## Hf2Ti3TaN6 [C2/m]
r2SCAN meta-GGA results
E above hull: 80 meV per atom
cohesion energy: 7.05 eV/atom
density of states at the Fermi energy: 0.42 per eV per atom
bare Sommerfeld coefficient: 12.0 mJ/(mol K²)
theoretical density: 10.17 g cm⁻³
formation enthalpy with spin-orbit coupling: -1.754 eV/atom